At the r²SCAN level, TcO5S (No. 15) shows an electron band mass of 3.60 m_e.

At the r²SCAN level, La2Ni3Ga6 (P-62m) shows a R at λ = 450 nm of 48 %, a R at λ = 550 nm of 43 %, a R at λ = 633 nm of 56 % and a R at λ = 650 nm of 59 %.

At the r²SCAN level, GaCo4Y(110) (No. 65) shows a surface energy γ of 1.9 J m-2.

At the r²SCAN level, CrV2Si6 (No. 21) shows an elastic modulus c44 of 151 GPa, an elastic modulus c55 of 152 GPa and an elastic modulus c66 of 177 GPa.